DFT results

r²SCAN gives RbCu3O2 [P-3m1, trigonal] a K/G of 2.27, a vl of 2.73 km/s, a shear-wave speed cs of 1.44 km/s, an average acoustic velocity of 1.61 km/s, a ΘD of 178 K and a κL,min of 0.43 W/(m·K).